crystal & symmetry & theory & result \\
\hline
Cd$_{2}$ZnS$_{2}$Te & P3m1 & GGA-PBEsol & lowest Γ-point phonon frequency excluding acoustic modes (imaginary reported as negative) 29.29 1/cm \\
thallium silver sulfide (TlAgS) & Pnma & r²SCAN & highest lattice vibrational frequency 279 1/cm; phonon band centre 101 1/cm; Debye temperature from the mean phonon frequency 193 K; widest phononic band gap 39 1/cm; zero-point energy (ZPE) 18.7 meV/atom; c$_{V}$(298 K) 0.210 J/(g K) \\